Simulation summary

ScClBr2 (space group C2/m); HSE06+BSE; lowest direct exciton binding energy 1.139 eV; energy of the lowest optically active exciton 3.328 eV; index of refraction at 589 nm (excitons included) 2.110
CH3N3O2Se (space group P-1), at 8 GPa; HSE06+BSE; lowest direct exciton binding energy 2.451 eV; energy of the lowest optically active exciton 3.652 eV
Kr (space group Im-3m), at 2 GPa; HSE06+BSE; lowest direct exciton binding energy 1.248 eV; energy of the lowest optically active exciton 7.577 eV; index of refraction at 589 nm (excitons included) 1.618 [experiment: Kr (solid, Fm-3m) at ambient pressure: exciton binding energy = 1.5 eV (Frenkel exciton, gap minus lowest exciton energy), refractive index = 1.346 (at 546.1 nm, solid at the triple point)]
CSe2 (space group Pa-3), at 1 GPa; G0W0+BSE; lowest direct exciton binding energy 1.325 eV; energy of the lowest optically active exciton 2.872 eV; index of refraction at 589 nm (excitons included) 2.236
WO2Cl2 (space group Pmc21), -1% biaxial strain in the (100) plane; HSE06+BSE; lowest direct exciton binding energy 0.827 eV
Sr2CN2F2 (space group P-3m1); HSE06+BSE; lowest direct exciton binding energy 1.322 eV; index of refraction at 589 nm (excitons included) 1.682
MgCN2 (space group P63/mmc), ε_[1-100] = -2.4%, uniaxial; HSE06+BSE; lowest direct exciton binding energy 1.197 eV; index of refraction at 589 nm (excitons included) 1.931
Ca3Ga3Si2SbO14 (space group P321), +3% (0001) biaxial strain; HSE06+BSE; lowest direct exciton binding energy 0.788 eV; energy of the lowest optically active exciton 4.562 eV; index of refraction at 589 nm (excitons included) 1.847
CdCN2 (space group R-3m), +3% biaxial strain in (11-20), no Poisson relaxation; HSE06+BSE; lowest direct exciton binding energy 0.424 eV; index of refraction at 589 nm (excitons included) 2.169
ordered Cs0.5K0.5Br (space group R-3m), at p = 3 GPa; HSE06+BSE; lowest direct exciton binding energy 0.690 eV; energy of the lowest optically active exciton 5.163 eV; index of refraction at 589 nm (excitons included) 1.850
CHI3 (space group P63), at p = 3 GPa; HSE06+BSE; lowest direct exciton binding energy 0.528 eV; energy of the lowest optically active exciton 2.625 eV
cubic HgF2, (110)-oriented surface, film thickness 3.9 Å; HSE06+BSE; lowest direct exciton binding energy 2.047 eV; energy of the lowest optically active exciton 2.013 eV
RbHgBiBr6 (space group P312); HSE06+BSE; lowest direct exciton binding energy 0.981 eV; energy of the lowest optically active exciton 2.516 eV